Simulation summary

Formula, Space group, Method, Remark, net magnetic moment per f.u. [Bohr magnetons]
CoO₆Sn₂Zn, R3, AM05, another spin order may be lower, 3.00
LiMgPdSn-type CoFeSiV, -, BEEF-vdW, -, 1.95
Mn₃O₈Sr₂, C2/m, r²SCAN, -, 0.00
Ni₄Si₄Sr, P4₂/nmc, r²SCAN, -, 0.00
Cd₂CrF₈Na, Cmmm, r2SCAN+U, -, 3.0
AgCl₆Li₂Lu, C2/m, r²SCAN, -, 0.00
N₃PaSi, R-3c, r²SCAN, -, 0.00
LiCuTe, P4/nmm, r2SCAN+rVV10, -, 0.00